{"formula": "HfZr4C4", "sg": "I4/m", "xc": "PET-MAD-S 1.6 (machine-learned potential)", "remark": "without LO-TO splitting", "highest phonon wavenumber at q = 0 (without LO–TO splitting) [cm⁻¹]": 619}
{"formula": "MoW2GeC4", "sg": "#156", "case": "(11-20) plane strained biaxially by +0.5%", "xc": "PET-OMat-S (machine-learned potential)", "remark": "without LO-TO splitting", "highest phonon wavenumber at q = 0 (without LO–TO splitting) [cm⁻¹]": 674}
{"formula": "NiSrSi2O6", "sg": "#15", "xc": "r²SCAN+U", "remark": "without LO-TO splitting", "highest phonon wavenumber at q = 0 (without LO–TO splitting) [cm⁻¹]": 1035}
{"formula": "Cu3TaS3Te", "sg": "R3m", "case": "+1.12% shear strain between [0001] and [1-100]", "xc": "PBEsol", "remark": "without LO-TO splitting", "highest phonon wavenumber at q = 0 (without LO–TO splitting) [cm⁻¹]": 411}
{"formula": "Ba2SbBr", "sg": "P4/mmm", "xc": "PBEsol", "remark": "without LO-TO splitting", "highest phonon wavenumber at q = 0 (without LO–TO splitting) [cm⁻¹]": 113}
{"formula": "CdZnLi2Rb2Se4", "sg": "#21", "case": "at the lattice parameters of Rb2Li2MgZnSe4", "xc": "r²SCAN+D3(BJ)-ATM", "remark": "without LO-TO splitting", "highest phonon wavenumber at q = 0 (without LO–TO splitting) [cm⁻¹]": 383}
{"formula": "Cs4Sr4AsPBi2", "sg": "#107", "xc": "HSEsol", "remark": "without LO-TO splitting", "highest phonon wavenumber at q = 0 (without LO–TO splitting) [cm⁻¹]": 191}
{"formula": "Sb4O5Br2", "sg": "#14", "xc": "r²SCAN+rVV10", "remark": "has imaginary modes; without LO-TO splitting", "highest phonon wavenumber at q = 0 (without LO–TO splitting) [cm⁻¹]": 837}